First-principles data

Within HSE, the (100) facet of tetragonal SnCd$_2$GeP$_4$ [I$\bar{4}$] (14.5 Å thin film) is found to have a calculated VBM–CBM gap of 1.44 eV. monoclinic GaNi$_6$Fe$_2$ [C2/m] was studied in r²SCAN, where its plasma frequency ω$_p$ equals 5.48 eV, its RMS Fermi velocity equals 4.15 ×10⁵ m/s, its resistivity–mean free path product (ρλ) equals 10.5 ×10⁻¹⁶ Ω m², its smallest principal plasma frequency equals 5.26 eV, its highest plasma frequency ω$_p$ in any direction equals 5.62 eV and its ρλ along the most favorable axis equals 8.94 ×10⁻¹⁶ Ω m². Within r2SCAN+rVV10, Pt (111) on TiO2-ended SrTiO$_3$ (001) (remark: this method failed a lab check: a work of adhesion's change between two substrates) is found to have a separation work of 1.27 J/m2, a min(W$_{sep}$, 2γ_metal) of 1.27 J/m2 and a contact angle θ of 113 °. A carbon substitutional on oxygen in Al$_2$MgO$_4$ glass (site-to-site average) was studied in HSE (remark: this method failed its lab check; a learned potential made the glass), where its ε(2+/1+) − E$_v$ equals 2.57 eV, its E$_c$ − ε(2+/1+) equals 2.60 eV, its ε(1+/0) − E$_v$ equals 3.02 eV, its E$_c$ − ε(1+/0) equals 2.16 eV, its ε(0/1-) − E$_v$ equals 3.16 eV and its E$_c$ − ε(0/1-) equals 2.01 eV. Within HSE, orthorhombic Al$_3$InP$_3$As [Amm2] is found to have a frequency of the highest optical mode at Γ in the computed cell of 433.9 1/cm. Within HSE06+SOC, free holes in tetragonal platinum monosulfide [P4$_2$/mmc] is found to have a maximum S²σ/τ at 300 K for abs(S) ≥ 100 μV/K of 12 ×10¹⁰ W/(m K² s). sulvanite-type copper tantalum selenide [P$\bar{4}$3m] was studied in r²SCAN, where its shear modulus μ equals 24.4 GPa, its elastic modulus (E) equals 60.2 GPa, its Poisson ratio equals 0.23, its crystallographic density D$_x$ equals 6.27 g/cm^3, its B equals 37.7 GPa and its universal anisotropic index equals 0.24. CrVO2Br2 [Pmm2] was studied in r2SCAN+SOC, where its μ₀M_spin equals 0.55 T. Within r²SCAN, the Si (110)–Zr$_5$Si$_3$ interface, with W segregation is found to have an interface energy per unit area of 0.72 J/m2. Within LDA, hexagonal Mo$_5$Ge$_3$ [P6$_3$/mcm] is found to have an atomic volume of 14.7 Å³ per atom. monoclinic PuInRb$_2$Cl$_6$ [P2$_1$/c] was studied in r2SCAN+U, where its magnitude of the In quadrupole coupling constant equals 22.9 MHz and its highest zero-field quadrupole resonance frequency of the In nuclei equals 3.65 MHz. Within GGA-PBEsol, orthorhombic AlIn$_2$ScN$_4$ [Amm2] is found to have a min. optical phonon freq. at Γ (imag. as negative) of 84.88 1/cm, an average high-frequency dielectric constant of 6.799, a κ$_l$,avg (300 K) of 52.30 W/m-K, an orientation-averaged phonon thermal conductivity at 300 K for isotopically pure material of 52.62 W/m-K and a long-wavelength index of refraction (isotropic average) of 2.608. CsRbBr2Cl4 [R-3m] (2 + 2 superlattice) was studied in SevenNet-l3i5 (machine-learned potential), where its atomic volume equals 35.2 Å³ per atom. Within HSE, a cadmium substitutional on titanium in TiO$_2$ glass (remark: this method missed its lab check; a learned potential made the glass; only 2 of 6 sites gave a value) is found to have a SD of vertical charge transition level from E$_{VBM}$ across defect sites (q: -1 → -2) of 0.09 eV. cubic IrRhY$_2$ [Fm$\bar{3}$m] was studied in r²SCAN, where its shear modulus μ equals 39.0 GPa, its elastic modulus (E) equals 106 GPa, its Poisson ratio equals 0.36, its crystallographic density D$_x$ equals 9.86 g/cm^3, its B equals 129 GPa and its universal anisotropic index equals 0.29. Within LDA+U, PbSnO3 [Pm-3m] (on the lattice of PbTiO3) is found to have an average electron effective mass of 0.28 m_e. Within r²SCAN, trigonal Zr$_3$HfSb$_2$P$_2$ [P3m1] is found to have a formation energy from the elements of -1.24 eV per atom. tetragonal SnZn$_2$GeAs$_4$ [I$\bar{4}$] was studied in r²SCAN, where its ratio of bulk modulus to shear modulus equals 1.68, its longitudinal speed of sound equals 4.67 km s⁻¹, its transverse sound velocity equals 2.69 km s⁻¹, its mean acoustic wave velocity equals 2.99 km s⁻¹, its θ$_D$ equals 309 K and its κ$_{min}$ equals 0.67 W/m-K. Within r²SCAN, monoclinic ZnSrF$_5$ [C2/c] is found to have a per-atom electron population of the occupied Zn(3d) states of 9.6, a Zn 3d-band center vs. VBM (occupied states) of -4.78 eV, a per-atom electron population of the occupied F(2p) states of 5.7 and a F 2p-band center vs. VBM (occupied states) of -1.77 eV. Within HSE06+SOC, electrons in Sr5Ge3 [I4/mcm] is found to have a highest power factor normalised by the relaxation time at 300 K of 3.4 ×10¹⁰ W/(m K² s), a highest power factor normalised by the relaxation time at 600 K of 10 ×10¹⁰ W/(m K² s) and a highest power factor normalised by the relaxation time at 900 K of 16 ×10¹⁰ W/(m K² s). tetragonal Cu$_2$LuO$_4$ [I4$_1$/a] was studied in r²SCAN, where its stiffness coefficient c$_{11}$ equals 275 GPa, its stiffness coefficient c$_{12}$ equals 114 GPa, its stiffness coefficient c$_{13}$ equals 122 GPa, its stiffness coefficient c$_{33}$ equals 410 GPa, its stiffness coefficient c$_{44}$ equals 71.8 GPa and its stiffness coefficient c$_{66}$ equals 61.1 GPa. Within r²SCAN, tetragonal Al$_2$Co$_9$V [P4/mmm] is found to have a volume magnetization μ$_{0M}$ of 0.96 T and a spin polarization at E$_F$ of -40 %. Li3Cr2PuSe6 [C2/m] was studied in r2SCAN shifted to the HSE06 gap, where its n(0) equals 2.83, its ion-clamped dielectric constant equals 8.02, its 589 nm refractive index equals 3.02, its optical anisotropy Δn in the long-wavelength limit equals 0.329, its Δn at 589 nm equals 0.489 and its direct optical absorption onset E$_{onset}$ at 1 μm⁻¹ equals 1.57 eV. Within r2SCAN with HSE06 band edges, N on O's site in AuSbO3 [C2/m] (site 8j at 0.13 0.19 0.33) (remark: The perfect crystal gains by a distortion that a defect or a carrier set off in another calculation, so it is probably unstable at 0 K, and these numbers are for the undistorted form) is found to have an ε(0/1-) − E$_v$ of 0.16 eV and an E$_c$ − ε(0/1-) of 0.36 eV. Within r²SCAN, orthorhombic Sc$_3$Se [Cmcm] is found to have a θ$_D$^el of 385.7 K. trigonal Bi$_2$Cs$_3$I$_3$Cl$_6$ [P$\bar{3}$m1] was studied in r2SCAN+rVV10, where its calculated direct gap E$_g$^dir equals 2.96 eV and its calculated fundamental gap including spin–orbit effects equals 1.72 eV. Hf2CuNi3Al2 [P-4m2] was studied in GGA-PBEsol, where its min. optical phonon freq. at Γ (imag. as negative) equals 65.87 1/cm, its phonon-limited in-plane resistivity ρ$_{ab}$ at 300 K equals 37.73 uOhm cm, its c-axis electron-phonon resistivity at 300 K equals 37.36 uOhm cm, its electron-phonon coupling constant λ equals 0.590 and its mean free path of electrons at 300 K equals 3.424 nm. Within r²SCAN, Aurivillius-phase W$_2$Bi$_2$O$_9$ [Pbcn] (300 K) is found to have a frequency ω at which the normalized cumulative κ$_L$ of 100 nm grains reaches 50% of 92 1/cm and a frequency ω at which the normalized cumulative κ$_L$ of 100 nm grains reaches 90% of 413 1/cm. the junction between Hg$_x$Zn$_{1-x}$Te (x = 0.6875) and Cd$_x$Mg$_{1-x}$Te (x = 0.75), coherently strained to (110)-oriented CdTe was studied in HSE06+SOC, where its CBO (Cd$_{0.75}$Mg$_{0.25}$Te relative to Hg$_{0.6875}$Zn$_{0.3125}$Te) equals 0.985 eV, its VBO (Hg$_{0.6875}$Zn$_{0.3125}$Te relative to Cd$_{0.75}$Mg$_{0.25}$Te) equals 0.527 eV, its calculated bandgap of Hg$_{0.6875}$Zn$_{0.3125}$Te equals 0.124 eV and its calculated bandgap of Cd$_{0.75}$Mg$_{0.25}$Te equals 1.64 eV. Within r²SCAN, hexagonal NbTa$_2$B$_6$ [P6/mmm] is found to have an ε′(633 nm) of -15 and an imaginary permittivity ε″ at 633 nm of 18. orthorhombic ordered Hf$_{0.5}$Zr$_{0.5}$B [Amm2] was studied in PET-OMAD-S (machine-learned potential), where its atomic volume equals 12.9 Å³ per atom. MgIn5Sn4 [P4/mmm] was studied in r²SCAN, where its plasma frequency ω$_p$ equals 8.30 eV, its RMS Fermi velocity equals 12.2 ×10⁵ m/s, its resistivity–mean free path product (ρλ) equals 9.08 ×10⁻¹⁶ Ω m², its smallest principal plasma frequency equals 8.17 eV, its highest plasma frequency ω$_p$ in any direction equals 8.37 eV and its ρλ along the most favorable axis equals 8.97 ×10⁻¹⁶ Ω m².